r2SCAN with hybrid band edges predicts that a film of La0.6Ga0.4O1.5 on 4H-SiC (remark: a learned potential made the glass) has a barrier height for holes going from 4H-SiC to La0.6Ga0.4O1.5 of 1.928 eV.

r2SCAN with HSE06 band edges predicts that Ta3Y/ZrO2 (remark: a learned potential made the glass; doubtful) has a hole barrier height of 4.309 eV.

r2SCAN+rVV10 with HSE06 band edges gives I41md NbP(001) on Pm-3m SrTiO3(110) (remark: this method failed a lab check: a barrier's change between two metals on one substrate) a hole barrier height of 3.22 eV.

r2SCAN with HSE06 band edges gives Ru on amorphous ZrO2 (remark: a learned potential made the glass; doubtful) a hole barrier height of 3.50 eV.

r2SCAN with HSE06 band edges gives crystalline Hf3WN4/HfO2, with 7 O/nm² at the interface (remark: a learned potential made the glass; doubtful) a hole barrier height of 3.329 eV.

r2SCAN with HSE06 band edges predicts that crystalline NiW on amorphous HfO2 (remark: a learned potential made the glass; doubtful) has a hole barrier height of 3.814 eV.

r2SCAN with HSE06 band edges predicts that RuW/Al2O3 (remark: a learned potential made the glass; doubtful) has a hole barrier height of 4.069 eV.

r2SCAN+rVV10 with HSE06 band edges predicts that monolayer Bi2Te3 on PdTe2 (remark: this method failed a lab check: a barrier's change between two contacts, against spectra) has a hole barrier height of 1.00 eV.

r2SCAN with HSE06 band edges predicts that largely disordered Lu3W/ZrO2, with 4.5 O/nm² at the interface (remark: a learned potential made the glass; doubtful) has a hole barrier height of 4.417 eV.

r2SCAN with HSE06 band edges gives crystalline Nb3Zn on amorphous ZrO2 (remark: a learned potential made the glass; doubtful) a hole barrier height of 4.138 eV.

r2SCAN with HSE06 band edges predicts that crystalline Nb3AlN4/HfO2, with 7 O/nm² at the interface (remark: a learned potential made the glass; doubtful) has a hole barrier height of 3.323 eV.

r2SCAN with HSE06 band edges predicts that Nb3Sb on amorphous HfO2 (remark: a learned potential made the glass; doubtful) has a hole barrier height of 4.032 eV.